Simulation summary

Formula; Space group; Theory; Remark; Result
SnNi5Sb; P4/mmm, no. 123; DFT-r2SCAN; metallic, and in good metals electrons carry most of the heat; "electronic thermal conductivity by Wiedemann Franz at 300 K 45 W/(m K); bulk over shear modulus 3.03; longitudinal sound speed 5.05 km/s; transverse sound speed 2.42 km/s; mean sound speed 2.72 km/s; Debye temperature 337 K; minimum lattice thermal conductivity 0.95 W/(m K)"
InAg4F8; R-3m, no. 166; DFT-r2SCAN; -; net moment 0.1 μB per atom
CaMgMnCl6; P42nm; r2SCAN+U shifted to the HSE06 gap; -; "onset of direct absorption at 1 per μm 6.25 eV; calculated onset above band gap 0.57 eV; onset of direct absorption at 10 per μm 6.45 eV; direct absorption at 589 nm 0.00 per μm; efficiency of an ideal solar cell 0.5 μm thick by direct absorption 0.0 %"
ZnY2S4; Pnma, no. 62; DFT-HSE06; -; calculated least direct gap 3.38 eV
Sr2GeO4; P21/c; DFT-r2SCAN; -; "electron mass (at 23° from the normal to the bc plane) 0.40 m_e; electron mass (along b) 0.42 m_e; electron mass (at 23° from c) 0.43 m_e"
SrPtGa3; Cmcm; DFT-r2SCAN; -; "elastic constant (C11) 124 GPa; elastic constant (C12) 60.3 GPa; elastic constant (C13) 60.2 GPa; elastic constant (C22) 142 GPa; elastic constant (C23) 51.0 GPa; elastic constant (C33) 111 GPa"
Sr2AgGa3; Pmm2; DFT-r2SCAN; -; "states at the Fermi level per eV per atom of its element (Sr 4d) 0.23; states at the Fermi level per eV per atom of its element (Ag 4d) 0.039; states at the Fermi level per eV per atom of its element (Ga 4s) 0.020; states at the Fermi level per eV per atom of its element (Ga 4p) 0.34"
Al2V2Zr; P4/mbm, no. 127; DFT-PBEsol; -; calculated band gap 0.0 eV